Computed values

| compound | symmetry | system | method | remark | result |
|---|---|---|---|---|---|
| NiP3O9 | #2 | - | r2SCAN+U shifted to the HSE06 gap | - | long-wavelength refractive index 1.90; electronic dielectric constant 3.63; birefringence in the long-wavelength limit 0.608; double refraction for 589 nm light 1.438; threshold energy for direct absorption of 1 per micrometer 1.58 eV; computed offset of the absorption onset above the band gap 0.01 eV |
| Bi2AgSe3Cl | #11 | Se vacancy (VSe), site 2e at 0.69 0.25 0.59, in the growth that favours it most | r2SCAN+rVV10 with HSE06 band edges | further charges may be stable | defect formation energy at the valence band maximum (q = +2) -0.21 eV; defect formation energy at the valence band maximum (q = +1) 0.78 eV; defect formation energy at the valence band maximum (q = 0) 1.03 eV |
| Pm-3m YPd3(111) on Pm-3m YZn(111) | - | - | r2SCAN+rVV10 | - | work of interfacial separation 2.78 J/m²; minimum atom–atom distance between film and substrate 2.54 Å; CPD 0.36 eV |
| V3ZnO8 | #45 | - | r2SCAN+U | - | r2SCAN+U BTE phonon MFP at 50% thermal conductivity accumulation at room temperature 16.7 nm; four-phonon contribution to the total scattering rate of heat-carrying phonons at room temperature (BTE, r2SCAN+U) 17.4 % |